Computed values

Q: What does PET-OMat-S (machine-learned potential) give for CaAuAl₄Ge₂ in R-3m?
A: The volume of the conventional unit cell (hexagonal axes, 24 atoms) is 495.8 Å³.

Task: estimate the r²SCAN result for NbTcO4 in C2/m.
Answer: volume of the conventional unit cell 271.0 Å³ and number of formula units Z 4

Task: estimate the LDA result for L10 CoPt in P4/mmm.
Answer: volume of the conventional unit cell (Z = 1) 25.20 Å³ and volume per atom 12.60 Å³

Task: estimate the TPSS result for La3RuZn2 in P4/mmm.
Answer: volume of the conventional unit cell 146.9 Å³, number of atoms in the cell 6 and volume per atom 24.49 Å³